Computed values

Crystal, Space group, System, Functional, Result
Cs2TiF4Cl2, C2/m, -, HISS, "calculated direct gap Eg,dir 5.827 eV"
CsRbH2S2, "Pm, no. 6", -, HSE06, "calculated direct gap Eg,dir 4.202 eV"
IBr3, "P-1, no. 2", at 3 GPa, DD-RSH-CAM, "calculated direct gap Eg,dir 2.044 eV"
Cs2SeI4, "I4/mmm, no. 139", -, optB88-vdW, "calculated direct gap Eg,dir 1.412 eV"
CsRbPdSe2, "Imm2, no. 44", -, HISS, "calculated direct gap Eg,dir 2.886 eV"
C10H14O4Pt, "P-1, no. 2", -2.4% biaxial strain in the (001) plane, HSE06+D3, "calculated direct gap Eg,dir 3.643 eV; ΔE vs. the undeformed cell 1.629 meV/atom; mean in-plane stress (negative in compression) -0.896 GPa"
LaYO3, "Pm-3m, no. 221", -, RS-DDH, "calculated direct gap Eg,dir 3.638 eV"
Sb7O5F11, "C2, no. 5", at 2.5 GPa, evGW0@r2SCAN, "calculated direct gap Eg,dir 5.686 eV"
InAl3Ga3P4Sb3, "Cm, no. 8", -, rMGGAC, "calculated direct gap Eg,dir 0.921 eV"
InGa2Al3As4Sb2, "Cm, no. 8", -, HISS, "calculated direct gap Eg,dir 1.190 eV"
In4Ga2Se5S, "P3m1, no. 156", -, HSE06+D3, "calculated direct gap Eg,dir 1.343 eV; hole effective mass (harmonic mean over directions) 0.327 m₀"
CaSiOSe2, "P2_12_12_1, no. 19", -, HSE06, "calculated direct gap Eg,dir 4.448 eV; Voigt–Reuss–Hill shear modulus 23.15 GPa; Hill Young's modulus EH 54.46 GPa; Poisson's ratio (Voigt–Reuss–Hill average) 0.176; polycrystalline longitudinal sound velocity 4.060 km/s; vt (polycrystal) 2.545 km/s"
CuGaSnSe4, "I-4, no. 82", on the lattice of CuAlSnSe4, PBEsol, "calculated direct gap Eg,dir 0.305 eV"
Li4CdN2, R-3m, -, HSE06, "calculated direct gap Eg,dir 2.499 eV"
Sn2CN4, Aea2, -1.2% uniaxial strain along [001], DD-RSH-CAM, "calculated direct gap Eg,dir 4.032 eV"
BiAsO4, I41/a, -, evGW@r2SCAN, "calculated direct gap Eg,dir 5.368 eV"
CuMn2InTe4, "I-42m, no. 121", -, HSE06, "calculated direct gap Eg,dir 1.874 eV; largest on-site spin moment 4.596 Bohr magnetons"
SnHg3Se4, "I-42m, no. 121", "+2% uniaxial strain along [100], other dimensions held", HSE06, "calculated direct gap Eg,dir 1.606 eV; ΔE vs. the undeformed cell 2.053 meV/atom; longitudinal stress in uniaxial tension (+) or compression (−) 1.054 GPa"
Ga2AlP2N, "I-4m2, no. 119", -, evGW0@r2SCAN, "calculated direct gap Eg,dir 1.680 eV"
CuPO4, "I-4, no. 82", on the lattice of CuAsO4, r2SCANh, "calculated direct gap Eg,dir 1.648 eV"
Na3Sr3AsSb2, "P-62m, no. 189", at 6 GPa, r²SCAN, "calculated direct gap Eg,dir 1.425 eV"